Calculated properties

Compound & Symmetry & Method & Magnetic moment [μ_B/atom] \\
\hline
V2IrSi & Ama2 & r2SCAN & 0.00 \\
CsPt$_{2}$Se$_{3}$ (cesium platinum selenide) & R$\bar{3}$m, No. 166 & PBE & 0.00 \\
YCuGe (yttrium copper germanide) & P$\bar{6}$m2, No. 187 & r2SCAN & 0.00 \\
LiMnSe$_{2}$ (lithium manganese selenide) & P3m1, No. 156 & r2SCAN & 1.00 \\